Formula, Space group, Case, Theory, Result
La2Ni4In3, Cmce, -, DFT (r2SCAN), mean Bader basin volume (La) 22.0 Å³; mean Bader basin volume (Ni) 16.3 Å³; mean Bader basin volume (In) 21.4 Å³
Pb3O(BO3)F, Pbcm, -, r2SCAN+rVV10, field gradient Vzz (B) 2.66 ×10²¹ V/m²; field gradient's asymmetry (B) 0.03; quadrupole coupling size (B) 2.61 MHz; highest NQR line (B) 1.30 MHz; field gradient Vzz (F) -3.23 ×10²¹ V/m²; field gradient's asymmetry (F) 0.28
Tl3Mn2Cl2F5, I4/mmm, -, r2SCAN+U+rVV10, hole mass (in the ab plane) 0.56 m_e
CoCr3Te8, C2/m, -, r2SCAN+rVV10, field gradient Vzz (Co) 0.73 ×10²¹ V/m²; field gradient's asymmetry (Co) 0.15; quadrupole coupling size (Co) 7.40 MHz; highest NQR line (Co) 1.58 MHz
Na2ReF6, P42/mnm, -, DFT (r2SCAN), quadrupole coupling size (Re) 340 MHz; highest NQR line (Re) 98.1 MHz
alpha-SbO2, -, -, DFT (r2SCAN), elastic constant (C11) 211 GPa; elastic constant (C12) 71.8 GPa; elastic constant (C13) 37.9 GPa; elastic constant (C22) 178 GPa; elastic constant (C23) 59.9 GPa; elastic constant (C33) 233 GPa
NaCl-type TmN, -, -, DFT (r2SCAN), bulk modulus 188 GPa
La2Zr2O7, C2/m, at 300 K, DFT (r2SCAN), lattice thermal conductivity within one 100 nm grain (a) 3.9 W/(m K); lattice thermal conductivity within one 100 nm grain (b) 3.1 W/(m K); lattice thermal conductivity within one 100 nm grain (c) 3.4 W/(m K)
Zn2Sn2SbP3, C2, 300 K, r2SCAN+rVV10, lattice thermal conductivity (a) 18 W/(m K); lattice thermal conductivity (b) 18 W/(m K); lattice thermal conductivity (c) 20 W/(m K)
MgPt2RhO6, Cmmm, -, DFT (r2SCAN), field gradient Vzz (Mg) 2.35 ×10²¹ V/m²; field gradient's asymmetry (Mg) 0.35; quadrupole coupling size (Mg) 11.3 MHz; highest NQR line (Mg) 3.32 MHz; field gradient Vzz (Rh) 6.81 ×10²¹ V/m²; field gradient's asymmetry (Rh) 0.48
Hf3Zr3MnSn2, P-62m, -, DFT (r2SCAN), quadrupole coupling size (Zr) 8.10 MHz; highest NQR line (Zr) 2.24 MHz; field gradient Vzz (Mn) 4.92 ×10²¹ V/m²; field gradient's asymmetry (Mn) 0.00; quadrupole coupling size (Mn) 39.2 MHz; highest NQR line (Mn) 11.8 MHz
CaCuAl4Ge2, R-3m, -, DFT (PBEsol), formation energy -0.32 eV/atom